Calculated properties

Q: What does MACE-MPA-0 (machine-learned potential) give for Mg2Sb2S4BrCl in Cm, No. 8?
A: The cell volume is 476.6 Å³, the number of formula units Z is 2 and the volume per atom is 23.83 Å³.

Task: estimate the r2SCAN+rVV10 result for C18H10Cl2N2O4 in P21/c, No. 14.
Answer: volume of the conventional unit cell 725.8 Å³ and number of atoms in the cell 72

Q: What does PBEsol give for MgCdZn2S4 in Cm, No. 8?
A: The volume of the conventional unit cell is 341.8 Å³, the number of atoms in the cell is 16 and the volume per atom is 21.36 Å³.

Task: estimate the SevenNet-l3i5+D3(BJ) (machine-learned potential) result for SiI4 in I-43m.
Answer: cell volume V 476.7 Å³ and number of atoms in the cell 10